Simulation summary

Au5AgPt2 (I4/mmm)
functional: DFT-LDA
cell volume per atom: 16.1 Å³/atom